We ran r2SCAN+U on orthorhombic Y3FeO6 (space group Cmc2_1, orthorhombic) and found that its √⟨u²⟩ per Cartesian component for Y at 298 K is 0.065 Å, its √⟨u²⟩ per Cartesian component for Fe at 298 K is 0.069 Å and its √⟨u²⟩ per Cartesian component for O at 298 K is 0.078 Å.